| formula | space group | method | remark | result | experiment |
|---|---|---|---|---|---|
| monoclinic C6H6NO6P | P21, No. 4 | r²SCAN+rVV10 | - | energy above hull 345 meV/atom; cohesive energy 4.93 eV/atom; density 1.87 g/cm³ | - |
| monoclinic K2Cu(C2O4)2·4H2O | P21/c, No. 14 | r²SCAN+U+rVV10 | - | energy above hull 49 meV/atom; density 2.31 g/cm³ | - |
| rhombohedral AgBi2RuO6 | R3, No. 146 | r2SCAN | - | energy above hull 47 meV/atom; cohesive energy 4.10 eV/atom; density 8.57 g/cm³; formation energy with spin-orbit coupling -0.930 eV/atom | - |
| Li2BaAs2 | I4/mmm | r2SCAN | - | energy above hull 0.0 meV/atom; cohesive energy 3.22 eV/atom; density 4.53 g/cm³ | - |
| monoclinic Na2Y3(TeO3)4Cl3 | C2/c, No. 15 | r2SCAN | - | energy above hull 0.0 meV/atom; cohesive energy 4.80 eV/atom; density 4.71 g/cm³; formation energy with spin-orbit coupling -2.224 eV/atom | - |
| MnTaO4 | P2/c | r²SCAN+U | - | energy above hull 8 meV/atom; density 7.56 g/cm³; formation energy with spin-orbit coupling -2.703 eV/atom | - |
| monoclinic Ag2PdF5 | C2/c, No. 15 | r2SCAN | - | energy above hull 0.0 meV/atom; cohesive energy 3.15 eV/atom; density 6.05 g/cm³ | - |
| Cs3SiTe3 | C2/m | r²SCAN+rVV10 | - | energy above hull 0.0 meV/atom; cohesive energy 3.12 eV/atom; density 4.28 g/cm³; formation energy with spin-orbit coupling -1.017 eV/atom | - |
| monoclinic Li3Pm2SmS6 | C2/m, No. 12 | r2SCAN | 4f levels left out | energy above hull 3 meV/atom; density 4.17 g/cm³ | - |
| orthorhombic CaLaON | Pbcm, No. 57 | r2SCAN | - | energy above hull 106 meV/atom; cohesive energy 5.68 eV/atom; density 4.60 g/cm³ | - |
| tetragonal K4AgF5 | I4/m, No. 87 | r2SCAN | - | energy above hull 19 meV/atom; cohesive energy 3.63 eV/atom; density 3.34 g/cm³ | - |
| cubic TaAu3Po4 | P-43m, No. 215 | r²SCAN+rVV10 | - | energy above hull 64 meV/atom; cohesive energy 3.68 eV/atom; density 10.62 g/cm³; formation energy with spin-orbit coupling 0.081 eV/atom | - |
| Cs2BiPaO6 | Fm-3m | r2SCAN | - | energy above hull 26 meV/atom; cohesive energy 4.95 eV/atom; density 8.05 g/cm³; formation energy with spin-orbit coupling -2.211 eV/atom | - |
| monoclinic SrGa2UCl8 | P2/m, No. 10 | r²SCAN+rVV10 | - | energy above hull 156 meV/atom; cohesive energy 3.88 eV/atom; density 3.37 g/cm³; formation energy with spin-orbit coupling -1.845 eV/atom | - |
| trigonal Pb2SnAs2S6 | P-3, No. 147 | r²SCAN+rVV10 | - | energy above hull 78 meV/atom; cohesive energy 3.49 eV/atom; density 5.17 g/cm³; formation energy with spin-orbit coupling -0.330 eV/atom | - |
| monoclinic Sr3BrCl5 | C2/m, No. 12 | r²SCAN+rVV10 | - | energy above hull 93 meV/atom; cohesive energy 4.31 eV/atom; density 2.84 g/cm³ | - |
| HgGa2Se2S2 | C2 | r²SCAN+rVV10 | - | energy above hull 3 meV/atom; cohesive energy 3.26 eV/atom; density 5.57 g/cm³; formation energy with spin-orbit coupling -0.638 eV/atom | - |
| Co2O3F | Cmce | r²SCAN+U | - | energy above hull 179 meV/atom; density 5.24 g/cm³ | - |
| monoclinic RbCuRhCl6 | C2, No. 5 | r²SCAN+rVV10 | - | energy above hull 54 meV/atom; cohesive energy 3.24 eV/atom; density 3.21 g/cm³ | - |
| tetragonal K2NaBiO4 | I-4, No. 82 | r2SCAN | - | energy above hull 71 meV/atom; cohesive energy 3.45 eV/atom; density 4.11 g/cm³; formation energy with spin-orbit coupling -1.350 eV/atom | - |
| monoclinic KNdSiS4 | P21, No. 4 | r²SCAN+rVV10 | 4f levels left out | energy above hull 0.0 meV/atom; density 3.23 g/cm³ | KNdSiS4 (monoclinic): density 3.211 g/cm³ (single crystal, X-ray density) |
| Ag2GeS3 | Cmc21 | r2SCAN | - | energy above hull 5 meV/atom; cohesive energy 3.38 eV/atom; density 4.76 g/cm³ | density 4.82 g/cm³ (orthorhombic, experimental) |
| RbSrHoBr6 | P-31c | r²SCAN+rVV10 | 4f levels left out | energy above hull 33 meV/atom; density 3.91 g/cm³ | - |
| monoclinic Rb2CoI4 | P21/m, No. 11 | r²SCAN+U+rVV10 | - | energy above hull 0.0 meV/atom; density 4.16 g/cm³; formation energy with spin-orbit coupling -1.113 eV/atom | density 4.02 g/cm³ (Sr2GeS4 type, single crystal, measured density) |